DFT results

When PbCa₂I₆ [R3̄m] is calculated with r2SCAN+rVV10, the computed band gap is 2.94 eV.
When AuSrBa [Pbca] is calculated with DFT (r2SCAN), the states at the Fermi level is 0.92 per eV per atom.
When InGaZnO4 [R3m] is calculated with DFT-PBEsol (remark: doubtful), the mean electronic relative permittivity is 4.598 and the long-wavelength refractive index (mean over directions) is 2.144. In experiments on InGaZnO4 (phase not stated), the electronic permittivity is 3.6.
We ran DFT (r2SCAN) on AlAgCa [P6̄m2] and found that its volume is 22.9 Å³ per atom.
When Sr3BiN [Pm-3m] is calculated with r2SCAN+rVV10 shifted to the HSE06 gap, the direct absorption at 589 nm is 13 per μm and the efficiency of an ideal solar cell 0.5 μm thick by direct absorption is 28.0 %.
We ran r2SCAN+rVV10 on (AsH3)(H2S)7(As4S4)4 [P1] and found that its formation energy is -0.14 eV per atom.
When Ba3InP [C2/m] is calculated with hybrid DFT (HSE06), the computed band gap is 0.00 eV.
We ran PBEsol with spin–orbit coupling on ScAu2 [I4/mmm] and found that its superconducting temperature at other mu star (0.10) is 0.00 K and its superconducting temperature at other mu star (0.16) is 0.00 K.
When Ca2AgAuAs2 [P-6m2] is calculated with DFT (r2SCAN), the volume is 22.4 Å³ per atom.
When Ba5Al5Pb [P-6m2] is calculated with PBEsol with spin–orbit coupling, the root mean square Fermi speed is 0.37 ×10⁶ m/s, the coupling weighted logarithmic mean phonon energy is 10 meV, the coupling weighted root mean square phonon energy is 15 meV, the lambda times mean square phonon energy is 90 meV², the phonon energy below which half of lambda lies is 9.7 meV and the highest phonon energy is 39 meV.
When Au(111) on InF₃(011̄2), coincidence cell 2 is calculated with r2SCAN+rVV10 (remark: this method failed a lab check: work of separation), the work of separation is 0.645 J/m².
We ran DFT (r2SCAN) on Ba2AgO3 [Cmcm] and found that its shear modulus is 36 GPa and its Young's modulus is 94 GPa.
When Eu incorporated on the Hg sublattice in BeHgS₂ [Pna2₁] is calculated with hybrid DFT (HSE06), the transition level above valence band (+1/0) is 0.59 eV and the transition level below conduction band (+1/0) is 1.98 eV.
We ran DFT (r2SCAN) on Cs2Al2O(AsO4)2 [P-1] (remark: without LO-TO splitting) and found that its highest zone-center phonon is 1050 cm⁻¹.
We ran DFT (r2SCAN) on SnCo₂FeN [P4/mmm] and found that its shear modulus is 87.7 GPa, its Young's modulus is 227 GPa, its Poisson ratio is 0.30, its density is 8.88 g/cm³, its hydrostatic bulk modulus is 185 GPa and its universal anisotropy index is 0.22.
We ran DFT (r2SCAN) on Cd₄Mg₂Ac [I4/mmm] and found that its volume is 24.4 Å³ per atom.
When C₆H₈B₂O₄ [P1̄] (+2.4% biaxial strain in the (010) plane) is calculated with HSE06+D3, the electron effective mass is 1.59 electron masses.
When interstitial Se in CdZn4Se5 [I-4m2] is calculated with r2SCAN with HSE06 band edges, the emission width at 300 K (electron capture at charge +1) is 0.26 eV.
When Rb3K3FeBr8 [C2/m] is calculated with r2SCAN+U+rVV10, the effective density of valence states at 300 K is 4.2e+20 per cm³, the distance to the next valence band of its spin is 0.71 eV and the distance to the valence top of the other spin is 0.41 eV.
We ran DFT (r2SCAN) on Rh₆Zr₂B [Fm3̄m] and found that its electrons per atom (filled shells, Zr 4d) is 2.8, its band centre from the Fermi level (filled shells, Zr 4d) is -2.95 eV, its electrons per atom (filled shells, Rh 4d) is 8.2, its band centre from the Fermi level (filled shells, Rh 4d) is -2.91 eV, its electrons per atom (filled shells, B 2p) is 2.4 and its band centre from the Fermi level (filled shells, B 2p) is -4.96 eV.
We ran PBEsol+DMFT at 600 K with a fixed double counting on Mn2ZnGa [P4/mmm] and found that its magnetic ions' share of the states at the poorer edge of the gap by DMFT, taken as 0 if there is no gap or a wide band sets it is 0.00 %.
When W₃CsBr₃Cl₄ [P3̄1c] (at 300 K) is calculated with r2SCAN+U+rVV10, the frequency below which heat is carried in 100 nm grains (50%) is 16 cm-1 and the frequency below which heat is carried in 100 nm grains (90%) is 36 cm-1.
We ran DFT (r2SCAN) on Al₃PtMgCa₂Ge₂ [Amm2] and found that its states at Fermi level with spin-orbit coupling is 0.30 per eV per atom.
When Zn₂NaRbP₂ [P3̄m1] is calculated with DFT (r2SCAN), the electron effective mass is 0.41 electron masses.